| Compound | Space group | Method | Result |
|---|---|---|---|
| In2BiSbTe4 | C2/m | PET-OMat-S (machine-learned potential) | volume of the unit cell (16 atoms) 546.7 Å³; volume per atom 34.17 Å³ |
| monoclinic SnWO$_5$ | Pm | GGA-PBE | unit cell volume (7 atoms) 96.74 Å³ |
| rhombohedral Rb$_2$Mn$_3$F$_{12}$ | R$\bar{3}$m | r2SCAN+U | volume of the conventional unit cell (hexagonal axes) 796.1 Å³; number of formula units Z 3 |
| Ag5Pb | R32 | GGA-PBEsol | conventional cell volume (hexagonal axes, 18 atoms) 328.5 Å³ |
| orthorhombic AgCu$_2$PS$_4$ | Pmn2$_1$ | HSE06+D3 | unit cell volume (16 atoms) 287.4 Å³ |
| MoS3 | P63 | HSE | cell volume V (Z = 2) 168.9 Å³ |
| orthorhombic CaBi$_3$ | Pmma | r²SCAN | conventional cell volume 255.5 Å³; number of atoms in the cell 8 |
| monoclinic CsRbLi$_4$Cl$_6$ | C2/m | r²SCAN | conventional cell volume 571.5 Å³; number of formula units Z 2 |